According to BEEF-vdW, the Y-Pt-Ni compound Y₃PtNi₂ (P4/mmm, No. 123) has a ΔHf of -0.7 eV/atom.
According to MS-PBEl, the Ti-Ru-Co-Cu compound Ti₃RuCoCu (I4/mmm, No. 139) (100% unlike-species pairs, I4/mmm ordering) (remark: doubtful: it includes the strain energy of another functional's geometry) has a ΔHf of -0.4 eV/atom.
At the r²SCAN+U level, MgFeInO4 (R3m) shows a ΔHf of -2.2 eV/atom.
At the PBEsol level, NaAgAl₂S₂Te₂ (C2, No. 5) shows a ΔHf of -0.7 eV/atom.